## C10H14MnN4O8 (P-1)
r2SCAN with spin–orbit coupling results
magnetization due to electron spin: 0.17 T

## KNa2PS4 (P-421c)
r2SCAN results
magnetic moment: 0.00 μ_B/atom